[GGA-PBEsol] Ba2AuO2F in R-3m: lowest q = 0 optical phonon frequency ν_opt (minus sign if imaginary) = 45.38 1/cm, average electronic part of the relative permittivity = 3.758, directionally averaged linear coefficient of thermal expansion (CTE) at 300 K = 18.83 ppm/K, overall Grueneisen parameter (T = 300 K) = 1.420, isobaric heat capacity at 300 K = 137.64 J/(mol K), S(298.15 K) = 222.66 J/(mol K)
[GGA-PBEsol] MgSc3N in Pm-3m: lowest q = 0 optical phonon frequency ν_opt (minus sign if imaginary) = 191.8 1/cm, directionally averaged linear coefficient of thermal expansion (CTE) at 300 K = 8.574 ppm/K, overall Grueneisen parameter (T = 300 K) = 1.185, isobaric heat capacity at 300 K = 114.15 J/(mol K), S(298.15 K) = 124.35 J/(mol K)
[r2SCAN meta-GGA] Ta3Cu in Cmmm: lowest q = 0 optical phonon frequency ν_opt (minus sign if imaginary) = 64.62 1/cm, directionally averaged linear coefficient of thermal expansion (CTE) at 300 K = 8.115 ppm/K, overall Grueneisen parameter (T = 300 K) = 1.893, isobaric heat capacity at 300 K = 99.92 J/(mol K), S(298.15 K) = 155.12 J/(mol K)
[PET-OMAD-S (machine-learned potential)] beta-strontium cyanamide (SrCN2): lowest q = 0 optical phonon frequency ν_opt (minus sign if imaginary) = 204.5 1/cm, directionally averaged linear coefficient of thermal expansion (CTE) at 300 K = 10.33 ppm/K, linear thermal expansion coefficient perpendicular to the c axis at 300 K = 17.55 ppm/K, CTE ∥ c at 300 K = -4.106 ppm/K, overall Grueneisen parameter (T = 300 K) = 1.020, isobaric heat capacity at 300 K = 71.32 J/(mol K)